DFT results

| Formula | Space group | Case | Method | Remark | Result |
|---|---|---|---|---|---|
| HfTiCo2Sb2 | Pm | - | HSE06 hybrid DFT | - | theoretical energy band gap 1.42 eV |
| Fm-3m ScAs(100) on P4/mbm RbAlF4(001) | - | - | r²SCAN+rVV10 | this method failed a lab check: work of separation | work of separation 0.14 J/m² |
| IrRh₃ | Cmmm, No. 65 | - | r2SCAN meta-GGA | - | ρλ along the worst axis 3.84 ×10⁻¹⁶ Ω m² |
| Bi7Sb3 | R3m | - | r²SCAN+rVV10 | - | Bi 6s partial density of states at the Fermi level per eV per Bi atom 0.011; Bi 6p partial density of states at the Fermi level per eV per Bi atom 0.080; Sb 5s partial density of states at the Fermi level per eV per Sb atom 0.015; Sb 5p partial density of states at the Fermi level per eV per Sb atom 0.057 |
| cubic LaPb₃(110) on a hexagonal LaGa₂(101̄1) substrate | - | - | r²SCAN+rVV10 | - | work of separation 1.41 J/m²; shortest interatomic distance across the interface 2.75 angstrom; work function of LaPb₃ minus that of LaGa₂ 0.20 eV |
| PdSr₄Zn₃ | Pmm2, No. 25 | - | r2SCAN meta-GGA | - | second-order elastic constant C11 40.0 GPa; second-order elastic constant C12 21.5 GPa; second-order elastic constant C13 23.7 GPa; second-order elastic constant C22 51.5 GPa; second-order elastic constant C23 22.7 GPa; second-order elastic constant C33 32.1 GPa |
| AgPd₂Zn | P4/mmm, No. 123 | - | r²SCAN+rVV10 | - | D(E) averaged from about 0.2 eV below to about 0.2 eV above EF 0.230 states/eV per atom; average band velocity magnitude at EF 9.832 10⁵ m/s |
| NiSO₄ (nickel(II) sulfate) | Cmcm, No. 63 | T = 300 K | r²SCAN+U | - | heat-carrier mean free path (median) 27 nm; median vg of heat-carrying phonons 3.5 km s⁻¹; median lifetime of heat-carrying phonons 7.7 ps |